Simulation summary

crystal	space group	case	experimental value	functional	result
orthorhombic CaCrO(AsO₄)	#19	-	-	r²SCAN+U	mean electron effective mass 3.50 m_e
rock-salt InN	Fm-3m	+4.5% shear strain between [110] and [001]	unstrained InN (P63mc): band gap 0.7 eV (approximate)	HSE06	calculated smallest direct gap 1.699 eV; energy relative to the unstrained cell 10.98 meV/atom; shear stress 6.266 GPa
rhombohedral Sr₃AgSbO₆	#167	at 600 kelvin	-	r2SCAN	cubic forces at classical thermal displacements percent of harmonic 23; four phonon percent of heat carrying phonons scattering 23; tunnelling percent of conductivity 39
Mg2GeI6	P-31m	-	-	r²SCAN+rVV10	mean on site force constant (Mg) 54 N/m; mean on site force constant (Ge) 60 N/m; mean on site force constant (I) 54 N/m
zavaritskite (BiOF)	#129	-	-	a fit to the RPA's screening (on r²SCAN's bands)	inverse range of the screening 1.36 Å⁻¹
Si₁₋ₓGeₓ (x = 0.65625)/Si on a (001) Si₀.₈₇₅Ge₀.₁₂₅ substrate	-	-	-	HSE06 + spin-orbit coupling	electron barrier from the first layer into the second -0.312 eV; hole barrier from the first layer into the second 0.629 eV; calculated first layer's gap 0.729 eV; calculated second layer's gap 1.05 eV
tetragonal PbPo₂	#140	(001) surface	-	r²SCAN+rVV10	surface energy 0.4 J/m2
tetragonal MgWRh₂	#123	-	-	r2SCAN	reflectance (450 nm) 57 %; reflectance (550 nm) 58 %; reflectance (633 nm) 59 %; reflectance (650 nm) 59 %